Q: What does PBEsol+D3(BJ) give for Sr2CaAu (space group P4mm) (remark: doubtful: it includes the strain energy of another functional's geometry)?
A: The formation energy from the elements is -0.3 eV/atom.

Q: What does r²SCAN+rVV10 give for RbKHg2Cl6 (space group C2/c)?
A: The K quadrupolar coupling constant CQ (absolute value) is 2.68 MHz and the highest-frequency K NQR line is 1.39 MHz.